| Compound | Space group | Method | Result |
|---|---|---|---|
| AcBr6CdNa | No. 163 | r2SCAN+rVV10 | energy above the hull (EAH) 91 meV per atom; cohesive energy per atom 3.41 eV atom⁻¹; ρ_calc 4.68 g/cc; formation energy E_f calculated with spin–orbit coupling (SOC) -1.718 eV atom⁻¹ |
| Mg15O16Zn | No. 123 | r2SCAN meta-GGA | c_v at 298 K 0.862 J g⁻¹ K⁻¹ |